{"formula": "NiFeB2", "sg": "Pmn21", "xc": "PET-MAD-S 1.6 (machine-learned potential)", "unit cell volume [Å³]": 61.74, "number of atoms in the cell": 8, "volume per atom [Å³]": 7.718}
{"formula": "TiP", "sg": "R3m", "xc": "DFT (PBEsol)", "volume of the unit cell (hexagonal axes) [Å³]": 180.5, "number of formula units Z": 6}
{"formula": "Ag2LiKS2", "sg": "P21/m", "xc": "r2SCAN+rVV10", "unit-cell volume [Å³]": 259.1, "number of formula units Z": 2}
{"formula": "B1 NaH", "xc": "PW91", "unit cell volume (Z = 4) [Å³]": 112.4, "volume per atom [Å³]": 14.06}
{"formula": "Cu2PtTa", "sg": "Pmmn", "xc": "DFT (PBEsol)", "cell volume V [Å³]": 110.6, "number of atoms in the cell": 8}
{"formula": "Ni3MnSe8", "sg": "R-3m", "xc": "r2SCAN+rVV10", "volume of the unit cell (hexagonal axes) [Å³]": 711.7, "number of atoms in the cell": 36}
{"formula": "Mo2Co2Cs4N7", "sg": "P-1", "xc": "r2SCAN meta-GGA", "unit cell volume [Å³]": 627.6, "number of formula units Z": 2, "volume per atom [Å³]": 20.92}
{"formula": "SnGa2InS6", "sg": "C2/c", "xc": "r2SCAN meta-GGA", "unit cell volume [Å³]": 894.4, "number of formula units Z": 4, "volume per atom [Å³]": 22.36}
{"formula": "K2NaLi3Ni2O4", "sg": "C222", "xc": "DFT (PBEsol)", "unit cell volume [Å³]": 323.9, "number of formula units Z": 2}
{"formula": "SnHfO4", "sg": "I41/amd", "xc": "DFT (PBE)", "unit cell volume [Å³]": 318.0, "number of formula units Z": 4}
{"formula": "AgCu3", "sg": "P4/mmm", "xc": "r2SCAN meta-GGA", "cell volume V (4 atoms) [Å³]": 51.80}
{"formula": "InN", "sg": "F-43m", "xc": "DFT (PBE)", "unit cell volume [Å³]": 132.2, "number of atoms in the cell": 8}
{"formula": "ScIn4N5", "sg": "Pmc21", "xc": "r2SCAN meta-GGA", "cell volume V [Å³]": 1226, "number of formula units Z": 8}
{"formula": "HfYLa2", "sg": "Pmmm", "xc": "rev-vdW-DF2", "volume of the conventional unit cell (4 atoms) [Å³]": 120.5}
{"formula": "CdCu2O4", "sg": "P2/c", "xc": "r2SCAN meta-GGA", "unit cell volume [Å³]": 172.6, "number of atoms in the cell": 14}
{"formula": "Co2LaGe2", "sg": "I4/mmm", "xc": "SOGGA", "unit cell volume (10 atoms) [Å³]": 163.5}
{"formula": "Sn9Ag6GeP12", "sg": "I-4", "xc": "r2SCANh", "conventional cell volume [Å³]": 1277, "number of formula units Z": 2}
{"formula": "chalcopyrite MgSiAs2", "sg": "I-42d", "xc": "r2SCAN+rVV10", "cell volume V [Å³]": 371.2, "number of formula units Z": 4}
{"formula": "ZnCdO2", "sg": "P4/mmm", "xc": "r2SCAN meta-GGA", "unit cell volume [Å³]": 46.28, "number of formula units Z": 1, "volume per atom [Å³]": 11.57}
{"formula": "SbGaSSe2", "sg": "R3m", "xc": "rVV10", "unit cell volume (hexagonal axes, 15 atoms) [Å³]": 402.0, "volume per atom [Å³]": 26.80}
{"formula": "Ir2Ru2B3", "sg": "P63/mmc", "xc": "r2SCAN meta-GGA", "unit cell volume [Å³]": 152.0, "number of atoms in the cell": 14}
{"formula": "Ni7O8", "sg": "Fm-3m", "xc": "HSE06 hybrid DFT", "cell volume V (60 atoms) [Å³]": 568.8, "volume per atom [Å³]": 9.480}
{"formula": "Ga5PAs3Sb", "sg": "Cm", "xc": "DFT (PBEsol)", "unit cell volume [Å³]": 463.6, "number of formula units Z": 2}
{"formula": "InFe2Dy6", "sg": "Immm", "xc": "r2SCAN meta-GGA", "cell volume [Å³]": 926.6, "number of formula units Z": 4}